First-principles data

Formula, Space group, System, Functional, Mean sizes of spin moments in atomic spheres (Ta) [μB]
W0.25Ta0.75S2, R3m, random alloy, r2SCAN+rVV10, 0.11